Simulation summary

We ran r2SCAN meta-GGA on CsKPuF6 in P-31c and found that its unit cell volume is 439.7 Å³, its number of formula units Z is 2 and its volume per atom is 24.43 Å³.
When K2AgCl in Cmcm is calculated with r2SCAN meta-GGA, the conventional cell volume is 541.7 Å³, the number of formula units Z is 4 and the volume per atom is 33.86 Å³.
We ran HSE06 hybrid DFT on Al5P2AsN2 in I-4m2 and found that its cell volume V is 320.0 Å³, its number of formula units Z is 2 and its volume per atom is 16.00 Å³.
We ran GFN1-xTB (tight binding) on SnGe5Si2 in P3m1 and found that its volume of the conventional unit cell (8 atoms) is 196.8 Å³.
We ran HSEsol on triclinic Cs8BiTa7Si8S40 in No. 1 and found that its unit cell volume is 1665 Å³, its number of formula units Z is 1 and its volume per atom is 26.02 Å³.
When cubic hafnium in No. 223 is calculated with DFT (PBE), the conventional cell volume (8 atoms) is 180.3 Å³.
When orthorhombic silver(II) fluoride is calculated with r2SCAN+D3(BJ), the volume of the unit cell (Z = 4) is 163.5 Å³ and the volume per atom is 13.63 Å³.
When Mn2MoWPt2Ni2 in Fmmm is calculated with DFT (PBEsol) (remark: doubtful), the cell volume is 412.6 Å³ and the number of formula units Z is 4.
When orthorhombic iodine in No. 64 is calculated with DFT (PBE), the unit-cell volume is 412.2 Å³ and the number of atoms in the cell is 8.
We ran DFT (PBEsol) on cubic La3TlC in No. 221 and found that its volume of the unit cell is 137.6 Å³ and its number of formula units Z is 1.
When AgAlS2 in P42/m is calculated with TPSS, the unit cell volume is 246.8 Å³ and the number of formula units Z is 2.
We ran r2SCAN meta-GGA on tetragonal BaAuPb2Bi in No. 107 and found that its volume of the unit cell (10 atoms) is 328.6 Å³.
When YFeSi in Pnma is calculated with PET-OMat-S (machine-learned potential), the volume of the unit cell (Z = 4) is 200.0 Å³ and the volume per atom is 16.67 Å³.
We ran MACE-MPA-0 (machine-learned potential) on orthorhombic In2TaVO8 in No. 38 and found that its unit cell volume (24 atoms) is 357.3 Å³ and its volume per atom is 14.89 Å³.
When orthorhombic Ba2Ag3Ga in No. 25 is calculated with BEEF-vdW, the volume of the unit cell is 185.3 Å³, the number of atoms in the cell is 6 and the volume per atom is 30.88 Å³.
When rhombohedral MgZr2 in No. 166 is calculated with optB86b-vdW, the unit cell volume (hexagonal axes, 9 atoms) is 206.6 Å³ and the volume per atom is 22.96 Å³.